DFT results

Calculations on RbKSiS3 (C2/m) with r2SCAN+rVV10 yield an electron effective mass m$_n$* (density of states) of 1.1 m_0, an effective density of states at the conduction band edge at 300 K of 3e+19 cm^-3, a splitting between the lowest and second-lowest conduction bands of 0.87 eV, a hole effective mass of 4.4 m_0, a density of states effective mass of holes of 4.1 m_0 and a hole effective density of states (Nv) at 300 K of 2.1e+20 cm^-3.
With DFT-r2SCAN, we obtain for orthorhombic CeMn2Al10 (Cmcm) a cerium 5d density of states at the Fermi energy per eV per cerium atom of 0.48, a cerium 4f density of states at the Fermi energy per eV per cerium atom of 1.96, a manganese 3d density of states at the Fermi energy per eV per manganese atom of 0.88 and an aluminum 3p density of states at the Fermi energy per eV per aluminum atom of 0.18.